Computed values

Ca4PCl5 [C2/m] was studied in WC, where its volume per atom equals 27 Å3/atom. Within r2SCAN+U, FeCu15Lu16O48 [P1, #1] (remark: the magnetic order is undecided) is found to have a total magnetic moment per atom of 0.0 Bohr magnetons per atom. Within GGA-PBEsol, a neutral As vacancy in La2AsTe [R-3m] (28-atom cell) is found to have a density of electronic states g(E) within roughly 0.4 eV on either side of the Fermi level of 0.512 states/eV per atom. Within GGA-PBEsol, Ir7W [Fm-3m, #225] is found to have a volume per atom of 14 Å3/atom. Within PET-OMat-S (machine-learned potential), Ni3Mo [Pmmm, #47] is found to have a lowest zone-centre optic mode frequency (negative when imaginary) of 108.4 cm-1. A random mixed crystal of TiC0.5N0.5 [Fm-3m, #225] was studied in r²SCAN, where its alloy mixing energy E_mix equals -36.2 meV per atom, its Ω (regular solution model) equals -0.290 eV per shared site, its crystallographic density Dx equals 5.16 g/cm^3 and its departure of the cell volume from Vegard's law (positive if larger) equals -0.1 %. Within r2SCAN+U, a random alloy of Ni0.875Cu0.125WO4 [P2/c] is found to have an alloy mixing energy E_mix of 3.3 meV per atom, an Ω (regular solution model) of 0.183 eV per shared site, a net spin magnetic moment per atom of 0.00 Bohr magnetons per atom, a crystallographic density Dx of 7.92 g/cm^3 and a departure of the cell volume from Vegard's law (positive if larger) of -0.5 %. Within r2SCAN+rVV10, Na2KSb [Fm-3m, #225] (at a temperature of 300 K) is found to have a 50% quantile of the κL-weighted phonon frequency distribution for a 100 nm grain size of 57 cm-1 and a 90% quantile of the κL-weighted phonon frequency distribution for a 100 nm grain size of 131 cm-1. Within r2SCANh, BaCl2O6 [Fdd2, #43] is found to have a volume per atom of 17 Å3/atom. Ba2CoMoO6 [Fm-3m] was studied in r2SCAN+U and HSE06, where its electronic contribution to the dielectric constant equals 4.94, its ionic contribution to the dielectric constant equals 19.3, its optical refractive index equals 2.22, its optical anisotropy Δn equals 0.000, its reflectivity below the band gap equals 0.144 and its electronic polarizability αe equals 18.0 Å³ per formula unit. Within r²SCAN, SnTbGe [Cmcm, #63] is found to have a bulk modulus B0 of 72 GPa. Within MACE-MPA-0 (machine-learned potential), Hg7Pt [Fm-3m, #225] is found to have a lowest zone-centre optic mode frequency (negative when imaginary) of -32.60 cm-1. Within r2SCAN-L, Ga5Sb3Se3 [Pmm2, #25] is found to have a harmonic mean of the directional hole effective masses of 0.220 m0. In2SrAs2 [P63/mmc, #194] was studied in r²SCAN, where its volume per atom equals 29 Å3/atom. BiSn2TeSe3 [C2, #5] was studied in SevenNet-0 (machine-learned potential), where its lowest zone-centre optic mode frequency (negative when imaginary) equals 22.67 cm-1. A sheet of RuI3 [P-31m] (2 layers) was studied in MGGAC, where its total magnetic moment per atom equals 0.2 Bohr magnetons per atom. AlIn5As3P3 [P3m1, #156] was studied in GGA-PBEsol, where its lowest zone-centre optic mode frequency (negative when imaginary) equals 30.53 cm-1. Pu2LiNa3S6 [C2/m, #12] was studied in r²SCAN, where its electron density-of-states effective mass equals 11 m0, its effective density of states in the conduction band at 300 K equals 8.8e+20 cm⁻³, its ΔE to next CB (same spin) equals 0.00 eV, its energy distance to the bottom of the conduction band of opposite spin equals 1.32 eV, its effective mass of a hole (m*h) equals 1.5 m0 and its density of states effective mass of holes equals 1.5 m0. The point defect S_{P} in SrP3 [C2/m, #12] (8j, frac. coords. 0.15 0.25 0.99) was studied in r2SCAN with HSE06 band edges, where its zero-phonon transition energy for hole capture by the q = 0 defect equals 0.55 eV and its classical barrier for nonradiative hole capture in charge state 0 equals 0.00 eV. Within r²SCAN, Ir3MoHf4 [I4/mmm, #139] is found to have an absorptive part of the interband relative permittivity at 0.5 eV of 28, an absorptive part of the interband relative permittivity at 0.75 eV of 33, an absorptive part of the interband relative permittivity at 1 eV of 28, an absorptive part of the interband relative permittivity at 1.25 eV of 25, an absorptive part of the interband relative permittivity at 1.5 eV of 23 and an absorptive part of the interband relative permittivity at 2 eV of 21. Within r²SCAN, TiW6Cr [P4/mmm] is found to have a main component Vzz of the EFG tensor at Ti of 0.50 ×10²¹ V/m², a Ti quadrupolar asymmetry parameter ηQ of 0.00, a Ti quadrupolar coupling constant CQ (absolute value) of 3.00 MHz and a highest nuclear quadrupole resonance frequency of titanium of 0.642 MHz. Within r2SCAN+rVV10, SbSe2 [R-3m, #166] is found to have a C11 of 82.3 GPa, a C12 of 39.8 GPa, a C13 of 15.0 GPa, a C33 of 31.2 GPa, a C44 of 7.4 GPa and a C14 of -2.5 GPa. Electrons in the conduction band of Zn3HgO4 [Pmn21, #31] was studied in r2SCAN + SOC (remark: The undoped crystal's own electrons and holes change the coefficient by 10 μV/K or more up to 10¹⁸ per cm³ at 300 K, up to 10¹⁹ at 600 K and up to 10¹⁹ at 900 K, and the second set's often at heavier doping and lower temperature too. Those values hang on the gap, and on giving electrons and holes the same relaxation time. r2SCAN usually makes a gap too narrow. HSE06 gives these bands a gap of 1.22 eV), where its Seebeck coefficient at 300 K and a carrier concentration of 1e+18 cm⁻³ equals -135 uV/K, its Seebeck coefficient at 300 K and a carrier concentration of 1e+19 cm⁻³ equals -63 uV/K and its Seebeck coefficient at 300 K and a carrier concentration of 1e+20 cm⁻³ equals -26 uV/K. Within r²SCAN, V2SrNa2O7 [R32, #155] is found to have a Bader partial charge averaged over Na sites of 0.90 e, a Bader partial charge averaged over Sr sites of 1.69 e, a Bader partial charge averaged over V sites of 2.25 e and a Bader partial charge averaged over O sites of -1.14 e.